Simulation summary

formula & space group & theory & energy above hull [meV/atom] & cohesive energy [eV/atom] & states at Fermi level [per eV per atom] & unenhanced Sommerfeld coefficient [mJ/(mol K²)] & density [g/cm³] & formation energy with spin-orbit coupling [eV/atom] \\
\hline
Ti$_{5}$Pt$_{3}$O & P6$_{3}$/mcm, No. 193 & r2SCAN & 0.0 & 6.19 & 0.84 & 17.82 & 10.77 & -1.386 \\